DFT results

Sc$_{2}$SeS$_{2}$ (001) surface (#70)
functional: r2SCAN
surface energy: 0.59 J m-2